First-principles data

Compound; Symmetry; Method; n(Ga 4p) per atom summed over filled states; Gallium 4p band centre (filled states only, Fermi level at zero) [eV]
Ni2PdGa2; P4/mbm; DFT (r2SCAN); 2.4; -4.10